[r2SCAN+D3] helvine (Be₃Mn₄Si₃O₁₂S) (remark: D3 may have made this false): calculated minimum direct band gap = 3.46 eV
[DFT (r2SCAN)] CaReO3 [Imm2]: electric field gradient (EFG) Vzz at calcium nuclei = 2.28 ×10²¹ V/m², Ca-site field-gradient asymmetry parameter = 0.50, modulus of the calcium nuclear quadrupole coupling e²Qq/h = 2.25 MHz, highest zero-field quadrupole resonance frequency of the Ca nuclei = 0.470 MHz, electric field gradient (EFG) Vzz at rhenium nuclei = 28.8 ×10²¹ V/m², Re-site field-gradient asymmetry parameter = 0.91